First-principles data

ScMnN2 (No. 12)
functional: HSE06
calculated bandgap energy: 1.57 eV